Computed values

## Sr2VWO6 (space group C2/m)
r2SCAN+U results
net magnetization: 0.00 Bohr magnetons per atom